Task: estimate the r²SCAN result for CsLi3(NO3)4 in R32.
Answer: average Bader charge of Cs 0.91 e, average Bader charge of Li 0.93 e, average Bader charge of N 0.89 e and average Bader charge of O -0.61 e

Q: What does r²SCAN+rVV10 give for Nb2WS6 in C2/m?
A: The W 5d partial density of states at the Fermi level per eV per W atom is 0.77, the Nb 4d partial density of states at the Fermi level per eV per Nb atom is 0.51 and the S 3p partial density of states at the Fermi level per eV per S atom is 0.19.